Computed values

Crystal	Space group	System	Theory	Result
VPtS3Te	P3m1	-	rVV10	V/N 21.4 Å³ per atom
MgCrSi₂O₆	C2/c	-	r²SCAN+U	CBM effective mass 5.20 m_e
Mg2HgCdS4	I-42m	-	r²SCAN	frequency of the strongest IR mode 343 1/cm; integrated IR intensity (strongest peak) 881 km/mol; infrared intensity sum 2771 km/mol; ω_LO,max 385 1/cm
Fe₆Al₂SnPb₃	Imm2	at a pressure of 9 GPa	HSEsol	computed bandgap 0.00 eV